First-principles data

Li2Mn(CO3)(PO4) in P21/m; r2SCAN+U; absolute value of the nuclear quadrupole coupling constant of manganese: 21.3 MHz; highest ν_NQR(Mn): 6.38 MHz; Vzz(C): 3.14 ×10²¹ V/m²; asymmetry parameter of the electric field gradient at C: 0.42; Vzz(P): 0.95 ×10²¹ V/m²; asymmetry parameter of the electric field gradient at P: 0.52
BiSi2Se6 in P21; r2SCAN+rVV10; density ρ: 4.83 g/cc; energy relative to competing phases: 31 meV atom⁻¹; atomization energy per atom: 3.58 eV/atom
La2MgRhO6 in P21/c, (010) surface, ending in 2 O over La; r2SCAN meta-GGA; work function: 5.14 eV
indium(II) telluride in P-6m2; r2SCAN+rVV10 shifted to the HSE06 gap; zero-frequency electronic refractive index: 2.99; electronic part of the relative permittivity (εel): 8.96; n(589 nm): 3.48; birefringence Δn at long wavelengths: 0.128; birefringence at 589 nm: 0.074; direct absorption onset at α = 1 μm⁻¹: 1.27 eV
boron nitride in F-43m, beryllium-on-boron substitution; DD-RSH-CAM (remark: further charges may be stable); E_ZPL (electron capture, initial charge 0): 5.89 eV; Franck–Condon relaxation energy on electron trapping by the 0 charge state: 0.30 eV; ⟨ħω⟩ (e⁻ capture, initial q = 0): 136 meV; Huang–Rhys factor S (lower bound, electron capture, q = 0): 2.2; classical electron capture barrier for charge state 0: 25.88 eV; luminescence band maximum for radiative capture of an electron by the defect with charge 0: 5.58 eV
Zr3Ir2PdZnGa2 in Amm2; r2SCAN meta-GGA (remark: metallic, and in good metals electrons carry most of the heat); B/G ratio: 2.73; P-wave velocity VP: 4.82 km s⁻¹; sound velocity vT (shear mode): 2.39 km s⁻¹; average elastic wave velocity vm: 2.68 km s⁻¹; T_Debye: 310 K; κ_min: 0.80 W/m·K
Co2Pt3 intermetallic in I4/mmm; r2SCAN meta-GGA; density ρ: 16.98 g/cc; energy relative to competing phases: 3 meV atom⁻¹; atomization energy per atom: 5.44 eV/atom; total density of states (TDOS) at EF: 0.68 per eV per atom
Hf2Ni4AlSi3 in P-4m2; r2SCAN meta-GGA; minimum Ni–Si interatomic distance: 2.18 Å; minimum Ni–Al interatomic distance: 2.32 Å; minimum Hf–Si interatomic distance: 2.85 Å
NiAg2 in I4/mmm; HSE06 hybrid DFT; calculated band gap: 0.00 eV
BaSrGaSi in Amm2; r2SCAN meta-GGA; absolute value of the nuclear quadrupole coupling constant of strontium: 22.9 MHz; highest ν_NQR(Sr): 3.71 MHz; Vzz(Ga): -2.61 ×10²¹ V/m²; asymmetry parameter of the electric field gradient at Ga: 0.89; absolute value of the nuclear quadrupole coupling constant of gallium: 10.8 MHz; highest ν_NQR(Ga): 6.05 MHz
strontium palladium zirconium oxide (Sr2PdZrO6) in P21/c, electrons in the conduction band; r2SCAN + SOC; absolute Seebeck coefficient S(T = 300 K) at doping level N = 1e+18 cm⁻³: -631 μV/K; absolute Seebeck coefficient S(T = 300 K) at doping level N = 1e+19 cm⁻³: -432 μV/K; absolute Seebeck coefficient S(T = 300 K) at doping level N = 1e+20 cm⁻³: -237 μV/K; absolute Seebeck coefficient S(T = 300 K) at doping level N = 1e+21 cm⁻³: -61 μV/K
Sr6CaHf(BO3)6 in R-3, fluorine-on-oxygen substitution, 18f lattice site located at 0.01, 0.26, 0.19; r2SCAN with HSE06 band edges (remark: further charges may be stable); zero-phonon line (ZPL) for hole capture at q = -1: 4.59 eV; Franck–Condon shift for hole capture at charge -1: 2.42 eV; average phonon energy ⟨ħω⟩ for hole trapping at a defect of charge -1: 75 meV; classical activation energy for non-radiative capture of a hole by the defect with charge -1: 0.49 eV; vertical emission energy for radiative hole capture by the -1 state: 2.17 eV; luminescence band width at room temperature for capture of a hole by the defect with charge -1: 1.06 eV
Ti3NbC4 in R-3m; GFN1-xTB (tight binding); lowest zone-center optical phonon frequency (negative if imaginary): 123.6 1/cm
NiCu3In2 in P-3m1, -1.2% biaxial strain in the (10-10) plane; r2SCAN meta-GGA (remark: without LO-TO splitting); highest Γ-point phonon frequency: 203 1/cm
TlBi3O4Br2 in Amm2; r2SCAN meta-GGA; 6p-projected electron count per Bi site in the occupied bands: 1.4; centroid of the occupied Bi 6p PDOS (E_VBM = 0): -3.75 eV; 2p-projected electron count per O site in the occupied bands: 5.0; centroid of the occupied O 2p PDOS (E_VBM = 0): -3.00 eV; 4p-projected electron count per Br site in the occupied bands: 5.5; centroid of the occupied Br 4p PDOS (E_VBM = 0): -1.84 eV
Zr5Fe3 intermetallic in P4/mmm; r2SCAN meta-GGA; resistivity × MFP, worst axis: 20.1 ×10⁻¹⁶ Ω m²; charge-current spin polarization Pj: 33 %